{"formula": "hexagonal LaPdSb", "sg": "P6₃/mmc", "xc": "r²SCAN+rVV10", "plasma frequency [eV]": 1.42, "rms Fermi velocity [×10⁵ m/s]": 3.09, "resistivity times mean free path [×10⁻¹⁶ Ω m²]": 103, "lowest plasma frequency [eV]": 1.14, "highest plasma frequency [eV]": 1.54, "resistivity times mean free path along best axis [×10⁻¹⁶ Ω m²]": 87.4}
{"formula": "tetragonal At₄Ba₅Si", "sg": "I4/m", "xc": "r²SCAN+rVV10", "plasma frequency [eV]": 2.61, "rms Fermi velocity [×10⁵ m/s]": 4.68, "resistivity times mean free path [×10⁻¹⁶ Ω m²]": 35.2, "lowest plasma frequency [eV]": 2.40, "highest plasma frequency [eV]": 2.97, "resistivity times mean free path along best axis [×10⁻¹⁶ Ω m²]": 28.0}
{"formula": "orthorhombic GaMg₆Zn", "sg": "Amm2", "xc": "r2SCAN", "plasma frequency [eV]": 6.34, "rms Fermi velocity [×10⁵ m/s]": 9.68, "resistivity times mean free path [×10⁻¹⁶ Ω m²]": 12.5, "lowest plasma frequency [eV]": 6.28, "highest plasma frequency [eV]": 6.41, "resistivity times mean free path along best axis [×10⁻¹⁶ Ω m²]": 11.8}
{"formula": "hexagonal Cu₂TiZn₃", "sg": "P6₃/mmc", "xc": "r2SCAN", "plasma frequency [eV]": 4.34, "rms Fermi velocity [×10⁵ m/s]": 4.78, "resistivity times mean free path [×10⁻¹⁶ Ω m²]": 14.1, "lowest plasma frequency [eV]": 4.08, "highest plasma frequency [eV]": 4.82, "resistivity times mean free path along best axis [×10⁻¹⁶ Ω m²]": 11.6}
{"formula": "monoclinic AgSbZn", "sg": "C2/m", "xc": "r2SCAN", "plasma frequency [eV]": 2.06, "rms Fermi velocity [×10⁵ m/s]": 5.83, "resistivity times mean free path [×10⁻¹⁶ Ω m²]": 73.3, "lowest plasma frequency [eV]": 1.50, "highest plasma frequency [eV]": 2.35, "resistivity times mean free path along best axis [×10⁻¹⁶ Ω m²]": 58.4}
{"formula": "cubic BNiRh", "sg": "F4̄3m", "xc": "r2SCAN", "plasma frequency [eV]": 7.22, "rms Fermi velocity [×10⁵ m/s]": 5.55, "resistivity times mean free path [×10⁻¹⁶ Ω m²]": 5.66}
{"formula": "Tl3Mg2SbTe6", "sg": "C2/m", "xc": "r²SCAN+rVV10", "plasma frequency [eV]": 2.70, "rms Fermi velocity [×10⁵ m/s]": 4.03, "resistivity times mean free path [×10⁻¹⁶ Ω m²]": 29.4, "lowest plasma frequency [eV]": 2.48, "highest plasma frequency [eV]": 3.06, "resistivity times mean free path along best axis [×10⁻¹⁶ Ω m²]": 22.8}
{"formula": "orthorhombic CuGaGe₂Y₂", "sg": "Pmm2", "xc": "r2SCAN", "plasma frequency [eV]": 3.75, "rms Fermi velocity [×10⁵ m/s]": 5.30, "resistivity times mean free path [×10⁻¹⁶ Ω m²]": 19.8, "lowest plasma frequency [eV]": 3.54, "highest plasma frequency [eV]": 4.08, "resistivity times mean free path along best axis [×10⁻¹⁶ Ω m²]": 16.7}
{"formula": "orthorhombic IrNi₁₄Pt", "sg": "Amm2", "xc": "r2SCAN", "plasma frequency [eV]": 4.70, "rms Fermi velocity [×10⁵ m/s]": 2.99, "resistivity times mean free path [×10⁻¹⁶ Ω m²]": 8.54, "lowest plasma frequency [eV]": 3.94, "highest plasma frequency [eV]": 5.36, "resistivity times mean free path along best axis [×10⁻¹⁶ Ω m²]": 6.63}
{"formula": "TaNb2Ga", "sg": "P4/mmm", "xc": "r2SCAN", "plasma frequency [eV]": 3.61, "rms Fermi velocity [×10⁵ m/s]": 4.60, "resistivity times mean free path [×10⁻¹⁶ Ω m²]": 18.4, "lowest plasma frequency [eV]": 3.48, "highest plasma frequency [eV]": 3.87, "resistivity times mean free path along best axis [×10⁻¹⁶ Ω m²]": 16.3}
{"formula": "C14 HoMg₂", "xc": "r2SCAN", "plasma frequency [eV]": 3.32, "rms Fermi velocity [×10⁵ m/s]": 3.52, "resistivity times mean free path [×10⁻¹⁶ Ω m²]": 16.4, "lowest plasma frequency [eV]": 3.12, "highest plasma frequency [eV]": 3.41, "resistivity times mean free path along best axis [×10⁻¹⁶ Ω m²]": 15.6}
{"formula": "hexagonal B₄MnTa", "sg": "P6/mmm", "xc": "r2SCAN", "plasma frequency [eV]": 5.85, "rms Fermi velocity [×10⁵ m/s]": 6.37, "resistivity times mean free path [×10⁻¹⁶ Ω m²]": 9.61, "lowest plasma frequency [eV]": 5.71, "highest plasma frequency [eV]": 5.92, "resistivity times mean free path along best axis [×10⁻¹⁶ Ω m²]": 9.41}
{"formula": "tetragonal GaMnPd₅", "sg": "P4/mmm", "xc": "r2SCAN", "plasma frequency [eV]": 3.90, "rms Fermi velocity [×10⁵ m/s]": 4.54, "resistivity times mean free path [×10⁻¹⁶ Ω m²]": 17.0, "lowest plasma frequency [eV]": 3.75, "highest plasma frequency [eV]": 3.98, "resistivity times mean free path along best axis [×10⁻¹⁶ Ω m²]": 16.1}
{"formula": "tetragonal LiPZr", "sg": "I4/mmm", "xc": "r2SCAN", "plasma frequency [eV]": 3.89, "rms Fermi velocity [×10⁵ m/s]": 4.80, "resistivity times mean free path [×10⁻¹⁶ Ω m²]": 17.1, "lowest plasma frequency [eV]": 3.07, "highest plasma frequency [eV]": 4.24, "resistivity times mean free path along best axis [×10⁻¹⁶ Ω m²]": 14.1}
{"formula": "tetragonal Al₃CrRu₄", "sg": "P4/mmm", "xc": "r2SCAN", "plasma frequency [eV]": 4.63, "rms Fermi velocity [×10⁵ m/s]": 4.36, "resistivity times mean free path [×10⁻¹⁶ Ω m²]": 12.1, "lowest plasma frequency [eV]": 1.46, "highest plasma frequency [eV]": 5.57, "resistivity times mean free path along best axis [×10⁻¹⁶ Ω m²]": 8.56}
{"formula": "monoclinic PdPt₃Ta", "sg": "C2/c", "xc": "r2SCAN", "plasma frequency [eV]": 3.55, "rms Fermi velocity [×10⁵ m/s]": 3.32, "resistivity times mean free path [×10⁻¹⁶ Ω m²]": 14.6, "lowest plasma frequency [eV]": 2.84, "highest plasma frequency [eV]": 4.18, "resistivity times mean free path along best axis [×10⁻¹⁶ Ω m²]": 11.6}